First-principles data

## Ho2S3 [#167]
HSE06 hybrid DFT results
remark: 4f levels left out
calculated band-gap energy: 3.43 eV
measured: Ho2S3 (monoclinic, P21/m): band gap 2.58 eV